Computed values

HSE06+D3 gives cubic Hf3N4 [I-43d] a formation energy from the elements of -1.8 eV/atom.
SevenNet-l3i5+D3(BJ) (machine-learned potential) predicts that C16H12Se2 [P2_1] has a formation energy from the elements of 0.0 eV/atom.